DFT results

Sn3Ge4Si3 (Cm) by MACE-MPA-0 (machine-learned potential) → cell volume V 510.3 Å³, number of atoms in the cell 20